DFT results

| compound | symmetry | method | energy above the ground-state hull [meV atom⁻¹] | atomization energy per atom [eV/atom] | N(EF) [per eV per atom] | bare Sommerfeld coefficient [mJ/(mol K²)] | D_calc [g/cm³] | heat of formation with spin-orbit effects included [eV/atom] |
|---|---|---|---|---|---|---|---|---|
| Sc3Pt2Au3 | P-62m | r2SCAN | 26 | 5.24 | 0.71 | 13.36 | 12.53 | -1.022 |